Computed values

Formula	Space group	Case	Theory	Volume [Å³ per atom]
AgCo	R-3m	under biaxial strain of +1.6% in the (0001) plane	EAM (force field)	14.6
NNbO2Sr	I4cm	-0.5% [110] uniaxial strain	HSE06	13.3
CsTlSnBr6	P312	-	r²SCAN+rVV10	42.0
HfO6PdSr2	P2_1/c	-	r2SCAN	12.8